First-principles data

Task: estimate the PBEsol result for RuCuAg (space group P3m1, #156).
Answer: lowest optical phonon at the zone centre (negative if imaginary) 82.33 cm⁻¹

Q: What does PBEsol give for La2Se2S (space group P-3m1, #164) (remark: doubtful: it relaxed to a cell whose proportions differ from the given one's by over 8%)?
A: The bulk modulus is 58 GPa.

Q: What does r2SCAN+U give for Ti2GdNaO6 (space group Pmn21, #31) (remark: the magnetic order is undecided)?
A: The magnetisation is 0.73 T and the lead of parallel spins over the best other order is 0.0 meV per magnetic atom.

Q: What does PBEsol give for In2Ca (space group P63/mmc, #194)?
A: The resistivity times mean free path, ρλ (along c) is 93.57 10⁻¹⁶ Ω m².

Task: estimate the HSE06 result for CdTl4Te3 (space group Iba2, #45).
Answer: calculated least direct gap 0.87 eV

Task: estimate the LDA result for Al3Ag (space group I4/mmm, #139).
Answer: density of states within about 0.2 eV of the Fermi level 0.323 states/eV per atom and mean Fermi velocity 13.44 10⁵ m/s

Q: What does HSE06 give for ZrCdBi2O6 (space group R3, #146)?
A: The calculated least direct gap is 4.44 eV, the density is 7.91 g/cm³ and the energy above competing phases is 52 meV/atom.

Q: What does r2SCAN give for CdPb2TeO6 (space group R-3, #148)?
A: The electronic permittivity is 5.25, the lowest optical vibration at Γ is 67 cm⁻¹ and the highest vibration at Γ, with the longitudinal shift is 701 cm⁻¹.

Q: What does r2SCAN+D3(BJ)-ATM give for HfWCN (space group P3m1)?
A: The volume is 11.1 Å³ per atom.

Q: What does r2SCAN give for trigonal Mg3Sb2 (+2% uniaxial strain parallel to [11-20])?
A: The lattice constant a is 4.557 Å, the lattice constant c is 7.226 Å, the density is 3.985 g/cm³, the mean distance to the nearest neighbour is 2.867 Å, the shortest distance from Sb to its first shell of neighbours is 2.823 Å and the longest distance from Sb to its first shell of neighbours is 3.165 Å.
Experimentally, unstrained Mg3Sb2 (D5_2, P-3m1) has a = 4.573, c = 7.229 Å. Experimentally, unstrained Mg3Sb2 (P-3m1) has a density of 4.088 g/cm³ (298 K).

Task: estimate the r2SCAN result for MgI2O7 (space group P1, #1).
Answer: density 4.66 g/cm³ and cohesive energy 3.17 eV/atom

Q: What does r2SCAN give for MgAl3 (space group Pm-3m)?
A: The density is 2.53 g/cm³, the energy above competing phases is 18 meV/atom, the cohesive energy is 3.11 eV/atom and the states at Fermi level is 0.33 per eV per atom.

Task: estimate the r2SCAN+rVV10 result for GaKGe (space group P63/mmc, #194).
Answer: formation energy -0.28 eV per atom

Q: What does PBEsol give for RhCu3 (space group Pm-3m, #221)?
A: The density is 10.15 g/cm³, the mean distance to the nearest neighbour is 2.570 Å, the lattice constant a is 3.634 Å, the mean distance from Rh to its 12 nearest neighbours is 2.570 Å and the mean distance from Cu to its 12 nearest neighbours is 2.570 Å.

Task: estimate the r2SCAN+D3(BJ) result for AlB3As4 (space group Imm2, #44).
Answer: calculated smallest direct gap 0.382 eV

Q: What does PBEsol give for TaSiB2 (space group R-3m, #166)?
A: The formation energy is 0.28 eV per atom.

Task: estimate the r2SCAN result for BiCuThO (space group P4/nmm, #129).
Answer: volume 19.7 Å³ per atom

Task: estimate the PBE result for CoSrKH6 (space group F-43m, #216).
Answer: magnetic moment 0.00 μB per atom

Task: estimate the PBEsol result for MgSr7 (space group P4/mmm, #123).
Answer: logarithmic mean energy of the phonons that couple 7.9 meV and product of λ and the phonons' mean square energy 33 meV²

Task: estimate the PBEsol result for hexagonal TaB2 (remark: doubtful).
Answer: density of states within about 0.4 eV of the Fermi level 0.307 states/eV per atom

Q: What does r2SCAN give for AuPtAc (space group P-6m2, #187)?
A: The density is 13.51 g/cm³, the cohesive energy is 5.21 eV/atom and the states at Fermi level is 0.47 per eV per atom.

Q: What does r2SCAN give for Cu4Mg4Sm3La13 (space group R3m, #160)?
A: The density is 5.83 g/cm³ and the states at Fermi level is 0.99 per eV per atom.

Q: What does PBEsol give for ZrTaSi2 (space group P4/mmm)?
A: The elastic Debye temperature is 354.6 K.

Task: estimate the PET-OMat-S (machine-learned potential) result for the (110) surface of Mn2GaAl (space group Pmmm) (8.7 Å film).
Answer: surface energy 1.41 J/m²